DFT results

- Zr5Ge2Sb2 (Cmcm): r²SCAN+rVV10 average volume per atom 20 Å^3/atom
- Ag2MgSiS4 (I-42m): r²SCAN average volume per atom 22 Å^3/atom
- ZrMo2SnSe8 (P2/m), at a pressure of 2 GPa: r²SCAN+rVV10 longest center-to-vertex distance in the Mo coordination polyhedron 2.585 Å, relative change in volume ΔV/V0 -4.639 %
- orthorhombic Fe3B (Pnma), T = 300 K: r²SCAN (remark: metallic, and in good metals electrons carry most of the heat; the lattice part leaves out scattering by electrons, so may be too high) electronic contribution to the thermal conductivity (WF law, PBEsol, 300 K) 7.5 W/(m K), κL,a 14 W/(m K), phonon thermal conductivity along b 12 W/(m K), lattice part of the thermal conductivity along c 9.3 W/(m K)
- AgZnScCl6 (P-31c): r²SCAN average Bader volume of Ag 20.0 Å3, average Bader volume of Zn 10.3 Å3, average Bader volume of Sc 9.6 Å3, average Bader volume of Cl 28.1 Å3
- Rb2B2P2S9 (Pmn2_1): r²SCAN+rVV10 ΔE(VB1–VB2) 0.00 eV
- Zr12ZnAl3 (P4/mmm): r²SCAN plasma frequency ωp 3.17 eV, square root of the mean-square Fermi velocity 3.13 ×10⁵ m/s, ρ0 × λ 16.3 ×10⁻¹⁶ Ω m², minimum unscreened plasma frequency 3.13 eV, largest intraband plasma frequency 3.27 eV, electrical resistivity times electron mean free path (ρ·λ) for transport along the best axis 16.3 ×10⁻¹⁶ Ω m²
- Ag2ZnSiS2Se2 (Fmm2): r²SCAN-L hole effective mass (harmonic mean over directions) 0.759 m₀